Calculated properties

Q: What does r2SCAN meta-GGA give for monoclinic CaNi$_{3}$P$_{2}$ [C2/m]?
A: The colour CIELAB (L*) is 74, the colour CIELAB (a*) is 1, the colour CIELAB (b*) is 7 and the colour CIELAB (C*) is 7.